Simulation summary

## MoAl5 (P6_322, no. 182)
DFT (r2SCAN) results
1D u_rms(Mo) at 298 K: 0.054 Å
1D u_rms(Al) at 298 K: 0.074 Å

## potassium aluminum hydroxycarbonate (KAl(CO3)(OH)2) (Cmcm, no. 63)
DFT (r2SCAN) results
1D u_rms(K) at 298 K: 0.142 Å
1D u_rms(Al) at 298 K: 0.106 Å
1D u_rms(H) at 298 K: 0.162 Å
1D u_rms(C) at 298 K: 0.108 Å
1D u_rms(O) at 298 K: 0.123 Å

## NaAl(PO4)F (C2/c)
DFT (r2SCAN) results
1D u_rms(Na) at 298 K: 0.123 Å
1D u_rms(Al) at 298 K: 0.062 Å
1D u_rms(P) at 298 K: 0.057 Å
1D u_rms(O) at 298 K: 0.076 Å
1D u_rms(F) at 298 K: 0.078 Å

## NH4ZnBP2O8 (P-1)
DFT (r2SCAN) results
1D u_rms(N) at 298 K: 0.149 Å
1D u_rms(H) at 298 K: 0.213 Å
1D u_rms(Zn) at 298 K: 0.101 Å
1D u_rms(B) at 298 K: 0.089 Å
1D u_rms(P) at 298 K: 0.087 Å
1D u_rms(O) at 298 K: 0.111 Å

## LiUNbO6 (P2_1/c, no. 14)
DFT (r2SCAN) results
1D u_rms(Li) at 298 K: 0.142 Å
1D u_rms(U) at 298 K: 0.063 Å
1D u_rms(Nb) at 298 K: 0.067 Å
1D u_rms(O) at 298 K: 0.097 Å

## Cs3MnO3 (P-1, no. 2)
r2SCAN+U results
1D u_rms(Cs) at 298 K: 0.142 Å
1D u_rms(Mn) at 298 K: 0.110 Å
1D u_rms(O) at 298 K: 0.141 Å

## In2AsP (P-4m2, no. 115)
r2SCAN+rVV10 results
1D u_rms(In) at 298 K: 0.107 Å
1D u_rms(As) at 298 K: 0.100 Å
1D u_rms(P) at 298 K: 0.098 Å

## MgScGaO4 (Imma, no. 74)
DFT (r2SCAN) results
1D u_rms(Mg) at 298 K: 0.070 Å
1D u_rms(Sc) at 298 K: 0.062 Å
1D u_rms(Ga) at 298 K: 0.060 Å
1D u_rms(O) at 298 K: 0.068 Å

## Co4B6O13 (I-43m, no. 217)
r2SCAN+U results
1D u_rms(Co) at 298 K: 0.066 Å
1D u_rms(B) at 298 K: 0.060 Å
1D u_rms(O) at 298 K: 0.067 Å

## trinickel silicide (Ni3Si) (Pm-3m, no. 221)
DFT (r2SCAN) results
1D u_rms(Ni) at 298 K: 0.067 Å
1D u_rms(Si) at 298 K: 0.069 Å

## Sr3InRhO6 (R-3c, no. 167)
DFT (r2SCAN) results
1D u_rms(Sr) at 298 K: 0.075 Å
1D u_rms(In) at 298 K: 0.066 Å
1D u_rms(Rh) at 298 K: 0.055 Å
1D u_rms(O) at 298 K: 0.080 Å

## triclinic perovskite bismuth nickel oxide
r2SCAN+U results
1D u_rms(Bi) at 298 K: 0.069 Å
1D u_rms(Ni) at 298 K: 0.070 Å
1D u_rms(O) at 298 K: 0.080 Å